r²SCAN+rVV10 gives Pr2(C2O4)3·6H2O (P-1) an elastic tensor component C11 of 64.2 GPa, an elastic tensor component C12 of 17.6 GPa, an elastic tensor component C13 of 34.0 GPa, an elastic tensor component C22 of 50.6 GPa, an elastic tensor component C23 of 32.9 GPa and an elastic tensor component C33 of 68.0 GPa.
r²SCAN predicts that Cr9CoB6 (I4/m) has an elastic tensor component C11 of 452 GPa, an elastic tensor component C12 of 50.8 GPa, an elastic tensor component C13 of 108 GPa, an elastic tensor component C33 of 420 GPa, an elastic tensor component C44 of 211 GPa and an elastic tensor component C66 of 198 GPa.
r²SCAN+U predicts that LiMnO(PO4) (P-1) has an elastic tensor component C45 of 19.2 GPa, an elastic tensor component C46 of -0.8 GPa and an elastic tensor component C56 of 8.1 GPa.
r²SCAN+U predicts that NbV3(PO4)6 (P1) has an elastic tensor component C45 of -0.4 GPa, an elastic tensor component C46 of 7.5 GPa and an elastic tensor component C56 of -4.0 GPa.
r²SCAN+U gives Ba2VOF6 (Cc) an elastic tensor component C44 of 32.5 GPa, an elastic tensor component C55 of 30.2 GPa, an elastic tensor component C66 of 31.7 GPa, an elastic tensor component C15 of -11.3 GPa, an elastic tensor component C25 of 2.8 GPa and an elastic tensor component C35 of -6.1 GPa.
r²SCAN gives Zn13Al16 (I-43m) an elastic tensor component C11 of 121 GPa, an elastic tensor component C12 of 61.6 GPa and an elastic tensor component C44 of 21.8 GPa.
r²SCAN gives BiZr2O2 (I4/mmm) an elastic tensor component C11 of 267 GPa, an elastic tensor component C12 of 97.2 GPa, an elastic tensor component C13 of 82.3 GPa, an elastic tensor component C33 of 231 GPa, an elastic tensor component C44 of 60.6 GPa and an elastic tensor component C66 of 75.0 GPa.
r²SCAN+U gives La2ZnCrO6 (P-1) an elastic tensor component C11 of 235 GPa, an elastic tensor component C12 of 134 GPa, an elastic tensor component C13 of 135 GPa, an elastic tensor component C22 of 233 GPa, an elastic tensor component C23 of 133 GPa and an elastic tensor component C33 of 273 GPa.
r²SCAN predicts that La4Ni3Sn8 (Pmm2) has an elastic tensor component C44 of 45.5 GPa, an elastic tensor component C55 of 40.0 GPa and an elastic tensor component C66 of 46.0 GPa.
r²SCAN predicts that YMoB4 (Pbam) has an elastic tensor component C44 of 210 GPa, an elastic tensor component C55 of 207 GPa and an elastic tensor component C66 of 215 GPa.
r²SCAN predicts that LiLa2VO6 (P-1) has an elastic tensor component C11 of 182 GPa, an elastic tensor component C12 of 62.4 GPa, an elastic tensor component C13 of 66.5 GPa, an elastic tensor component C22 of 189 GPa, an elastic tensor component C23 of 67.4 GPa and an elastic tensor component C33 of 183 GPa.
r²SCAN+U gives NiInO3 (R3c) an elastic tensor component C11 of 294 GPa, an elastic tensor component C12 of 158 GPa, an elastic tensor component C13 of 106 GPa, an elastic tensor component C33 of 197 GPa, an elastic tensor component C44 of 68.4 GPa and an elastic tensor component C14 of -3.4 GPa.
r²SCAN+rVV10 predicts that La2YAs3 (P-3m1) has an elastic tensor component C11 of 135 GPa, an elastic tensor component C12 of 38.4 GPa, an elastic tensor component C13 of 51.8 GPa, an elastic tensor component C33 of 124 GPa, an elastic tensor component C44 of 61.8 GPa and an elastic tensor component C14 of 18.5 GPa.
r²SCAN+U gives Ca2CrNb2O8 (P-1) an elastic tensor component C11 of 239 GPa, an elastic tensor component C12 of 101 GPa, an elastic tensor component C13 of 70.7 GPa, an elastic tensor component C22 of 134 GPa, an elastic tensor component C23 of 64.7 GPa and an elastic tensor component C33 of 134 GPa.
r²SCAN+U gives SrMoF6 (R-3) an elastic tensor component C11 of 8.3 GPa, an elastic tensor component C12 of 0.1 GPa, an elastic tensor component C13 of 7.7 GPa, an elastic tensor component C33 of 32.9 GPa, an elastic tensor component C44 of 16.9 GPa and an elastic tensor component C14 of -7.6 GPa.
r²SCAN predicts that Sr2YAgS4 (P2/m) has an elastic tensor component C44 of 24.1 GPa, an elastic tensor component C55 of 29.1 GPa, an elastic tensor component C66 of 34.8 GPa, an elastic tensor component C15 of -6.2 GPa, an elastic tensor component C25 of 2.1 GPa and an elastic tensor component C35 of 2.2 GPa.
r²SCAN predicts that Sr3ZnIn (Cmcm) has an elastic tensor component C44 of 15.3 GPa, an elastic tensor component C55 of 13.5 GPa and an elastic tensor component C66 of 16.8 GPa.
r²SCAN gives ZrNiZn2 (Pmmn) an elastic tensor component C11 of 219 GPa, an elastic tensor component C12 of 96.5 GPa, an elastic tensor component C13 of 109 GPa, an elastic tensor component C22 of 182 GPa, an elastic tensor component C23 of 112 GPa and an elastic tensor component C33 of 152 GPa.
r²SCAN predicts that double perovskite LiLa2ReO6 has an elastic tensor component C44 of 74.7 GPa, an elastic tensor component C55 of 54.1 GPa, an elastic tensor component C66 of 50.8 GPa, an elastic tensor component C15 of 2.3 GPa, an elastic tensor component C25 of -6.3 GPa and an elastic tensor component C35 of -4.0 GPa.
r²SCAN gives La2PN (P2/c) an elastic tensor component C11 of 98.3 GPa, an elastic tensor component C12 of 21.3 GPa, an elastic tensor component C13 of 26.3 GPa, an elastic tensor component C22 of 105 GPa, an elastic tensor component C23 of 26.8 GPa and an elastic tensor component C33 of 155 GPa.
r²SCAN predicts that calcium wolframate (CaWO4) (P2/c) has an elastic tensor component C46 of -26.0 GPa.
r²SCAN gives VRuAs (F-43m) an elastic tensor component C11 of 266 GPa, an elastic tensor component C12 of 164 GPa and an elastic tensor component C44 of 71.9 GPa.
r²SCAN gives AgBi2Se3F (P2_1/m) an elastic tensor component C44 of 14.9 GPa, an elastic tensor component C55 of 21.5 GPa, an elastic tensor component C66 of 12.7 GPa, an elastic tensor component C15 of -0.3 GPa, an elastic tensor component C25 of -5.7 GPa and an elastic tensor component C35 of 1.6 GPa.
r²SCAN+rVV10 gives BaSnS3 (C2/c) (remark: elastically unstable) an elastic tensor component C44 of -9.0 GPa, an elastic tensor component C55 of 25.1 GPa, an elastic tensor component C66 of 21.6 GPa, an elastic tensor component C15 of 0.1 GPa, an elastic tensor component C25 of 2.7 GPa and an elastic tensor component C35 of 2.9 GPa.